With r²SCAN+U, we obtain for AgCu4(PO4)3 (C2/c) a cell volume V of 902.4 Å³ and a number of formula units Z of 4.
Calculations on K2MgHfTe4 (I-42m) with B3PW91 yield a cell volume V of 573.6 Å³ and a number of formula units Z of 2.
Calculations on Mg3HgSe4 (P-43m) with HSE06 yield a cell volume V of 216.1 Å³ and a number of formula units Z of 1.
With PBEsol, we obtain for Sn2SiC (Cm) a cell volume V of 341.5 Å³ and a number of formula units Z of 4.
Calculations on ZrGa3 (I4/mmm) with SCAN yield a cell volume V of 136.3 Å³ and a number of atoms in the cell of 8.
Calculations on BiAsSb2S6 (Cm) with r²SCAN+D3(BJ) yield a cell volume V (Z = 2) of 497.7 Å³ and a volume per atom of 24.88 Å³.
With PBEsol, we obtain for Pt3Si (Pnma) a cell volume V (16 atoms) of 233.4 Å³ and a volume per atom of 14.59 Å³.
With PBE, we obtain for NdCr4C (Cmmm) a cell volume V (24 atoms) of 328.1 Å³.